crystal  symmetry  method  remark  result
AgAlS2 (silver aluminum sulfide)  Pna21, no. 33  hybrid DFT (HSE06)  -  volume of the unit cell 343.9 Å³; number of atoms in the cell 16; volume per atom 21.49 Å³
LaZn3Si2  P6/mmm, no. 191  DFT (PBEsol)  -  unit cell volume (6 atoms) 105.8 Å³
Li2SiF6 (lithium hexafluorosilicate)  P321, no. 150  DFT (r2SCAN)  -  cell volume (Z = 3) 260.2 Å³
NbW2O8  Cmmm  PW91  -  cell volume V (22 atoms) 261.4 Å³
Zr (zirconium)  C2221, no. 20  DFT (r2SCAN)  -  conventional cell volume (32 atoms) 749.8 Å³
Ba2Au3Pb  Pmm2, no. 25  PBEsol+D3(BJ)  -  unit-cell volume 160.1 Å³; number of formula units Z 1
C20H24N4O10  P-1, no. 2  rVV10  doubtful: the cell isn't fully relaxed  volume of the unit cell (Z = 2) 1055 Å³
AlPOTe3  P1, no. 1  DFT (PBEsol)  -  unit cell volume (Z = 1) 168.6 Å³
TaIr3Al2  P4/mmm, no. 123  r²SCAN+D3(BJ)-ATM  -  cell volume 84.60 Å³; number of formula units Z 1
BaIr2Ni  R3m, no. 160  r²SCAN+rVV10  -  unit cell volume (hexagonal axes, 12 atoms) 266.9 Å³; volume per atom 22.24 Å³
Cu2ZnIn2S5  C2221  DFT (r2SCAN)  -  unit-cell volume (Z = 4) 833.6 Å³
ZrAuZn3  P21/m, no. 11  DFT (r2SCAN)  -  unit cell volume (Z = 2) 162.1 Å³
MnNiGa4  P4/mmm  BEEF-vdW  -  conventional cell volume (6 atoms) 91.75 Å³
IrAg2Co3  P2/m, no. 10  DFT (PBEsol)  -  conventional cell volume 79.53 Å³; number of atoms in the cell 6; volume per atom 13.26 Å³
Mg2OsSi  P63/mmc, no. 194  DFT (r2SCAN)  -  unit cell volume 134.6 Å³; number of formula units Z 2
CaCoP2O7  P21/c, no. 14  r²SCAN+U  -  unit cell volume (44 atoms) 528.9 Å³